compound & symmetry & functional & result \\
\hline
Mg3Y2O6 & R3m & DFT (PBEsol) & unit cell volume (hexagonal axes) 447.3 Å³; number of formula units Z 3 \\
AlY3Ge2 & Pnma, no. 62 & r2SCAN meta-GGA & unit cell volume (24 atoms) 565.2 Å³; volume per atom 23.55 Å³ \\
Sn5Te4S & R3m, no. 160 & HSE06+D3 & unit cell volume (hexagonal axes) 858.3 Å³; number of formula units Z 3 \\
ZrW2O8 & C2/m & r2SCAN meta-GGA & unit cell volume 347.2 Å³; number of atoms in the cell 22; volume per atom 15.78 Å³ \\
brannerite-type CdV2O6 & C2/m & PET-OMat-S (machine-learned potential) & unit cell volume (18 atoms) 224.5 Å³; volume per atom 12.47 Å³ \\
In4P3As & R3m, no. 160 & CHGNet 0.3.0 (machine-learned potential) & unit cell volume (hexagonal axes) 652.2 Å³; number of formula units Z 3 \\
Gd8Lu7IrO24 & P-1 & HSE06 hybrid DFT & unit cell volume (40 atoms) 542.0 Å³ \\
YSc2InN4 & P2/m & LAK & unit cell volume (Z = 1) 103.0 Å³ \\
SnPtSr & P21/c, no. 14 & r2SCAN meta-GGA & unit cell volume 319.7 Å³; number of atoms in the cell 12 \\
ZrThO4 & P2/c, no. 13 & HSE06 hybrid DFT & unit cell volume (12 atoms) 162.0 Å³ \\
CuEuSrO4 & I4mm, no. 107 & MACE-MPA-0 (machine-learned potential) & unit cell volume 183.0 Å³; number of atoms in the cell 14; volume per atom 13.07 Å³ \\
Al3PtTiTa & P63mc, no. 186 & PET-OMat-S (machine-learned potential) & unit cell volume (12 atoms) 187.9 Å³ \\
aluminium vanadate & Cmcm, no. 63 & DFT (PBEsol) & unit cell volume (24 atoms) 258.9 Å³ \\
ScFe2VN & P4/mmm, no. 123 & TM & unit cell volume (5 atoms) 59.75 Å³ \\
ZrMo5N6 & C2/m & PET-OMAD-S (machine-learned potential) & unit cell volume (24 atoms) 243.3 Å³ \\
Al3BAs4 & R3m, no. 160 & r2SCAN meta-GGA & unit cell volume (hexagonal axes) 496.3 Å³; number of atoms in the cell 24 \\
Sn3Pb3Se2Te4 & C2/m, no. 12 & SevenNet-0 (machine-learned potential) & unit cell volume (Z = 2) 777.1 Å³ \\
TiHfN2 & P4/mmm, no. 123 & DFT-LDA & unit cell volume 40.98 Å³; number of formula units Z 1 \\
Au6Pd5Ti & Cmmm, no. 65 & r2SCAN meta-GGA & unit cell volume 386.9 Å³; number of atoms in the cell 24 \\
FeCd4OTeSe3 & P1, no. 1 & r2SCAN meta-GGA & unit cell volume (10 atoms) 257.2 Å³; volume per atom 25.72 Å³ \\
SnZn4SiO8 & F-43m, no. 216 & r2SCAN meta-GGA & unit cell volume 595.1 Å³; number of atoms in the cell 56 \\
NbNaTeS & R3m, no. 160 & r2SCAN meta-GGA & unit cell volume (hexagonal axes) 256.4 Å³; number of atoms in the cell 12 \\
LiNbO3-type zinc metagermanate & R3c, no. 161 & r2SCAN meta-GGA & unit cell volume (hexagonal axes, 30 atoms) 285.9 Å³ \\
Sn3I4Br2 & Fddd, no. 70 & r2SCAN+rVV10 & unit cell volume (Z = 8) 2808 Å³ \\